Task: estimate the r²SCAN result for YIr2In7 (space group I4/mmm, No. 139).
Answer: magnetic moment 0.00 μB/formula unit

Task: estimate the r2SCANh result for Al2CTe (space group I-42d, No. 122).
Answer: magnetic moment 0.00 μB/formula unit